Calculated properties

| crystal | symmetry | system | method | remark | result |
|---|---|---|---|---|---|
| ordered K$_{1.5}$Li$_{0.5}$HfS$_3$ | C2/m, monoclinic | - | r2SCAN with spin–orbit coupling | - | valence-band spin splitting 0.00 meV; α (VB spin splitting) 0.00 eV Å; conduction-band spin splitting 0.00 meV; k-linear conduction-band spin-splitting coefficient 0.00 eV Å |
| K$_2$Mo$_3$O$_{12}$Th | C2/c, monoclinic | - | DFT (r2SCAN) | - | elastic stiffness C11 79.4 GPa; elastic stiffness C12 28.9 GPa; elastic stiffness C13 22.6 GPa; elastic stiffness C22 53.5 GPa; elastic stiffness C23 20.8 GPa; elastic stiffness C33 83.5 GPa |
| Si$_3$ThTi | P6$_3$/mmc, hexagonal | - | DFT (r2SCAN) | - | bare conduction-electron plasma energy E$_p$ 3.34 eV; lowest principal unscreened plasma frequency 2.98 eV; lowest plasmon energy 16.56 eV; opaque-surface solar absorptance α$_{sol}$ 46 %; visible light transmission (VLT) through a 10 nm film 18 %; width of the hyperbolic frequency range 0.00 eV |
| NaO$_6$SbSr$_3$ | R-3c, rhombohedral | at 600 K | DFT (r2SCAN) | - | Λ$_{median}$ of heat-carrying phonons 16 nm; median group velocity of heat-carrying phonons 3.1 km s⁻¹; median τ of heat-carrying phonons 4.4 ps |
| As$_7$BiCr$_8$O$_{48}$Sn$_7$Ti | C2, monoclinic | - | r2SCAN+U | - | ΔE$_f$ -1.9 eV per atom |
| Al$_5$Ir$_4$Ti | P4/mmm, tetragonal | - | DFT (r2SCAN) | - | N(E$_F$) with SOC 0.21 per eV per atom; cohesive energy E$_c$ including the spin-orbit interaction 5.71 eV per atom |
| O$_8$SrTe$_3$ | P4$_2$/m, tetragonal | interstitial hydrogen atom | r2SCAN with HSE06 band edges | further charges may be stable | E(−/+) - E$_{VBM}$ 2.62 eV; E$_{CBM}$ - E(−/+) 1.11 eV |
| Fm-3m MgO(100) on I4/mmm K2HgO2(001) | - | - | r2SCAN+rVV10 | - | W$_{sep}$ 0.27 J m⁻²; minimum distance across the interface d$_{min}$ 2.61 Å; interface dipole potential step ΔV 1.41 eV |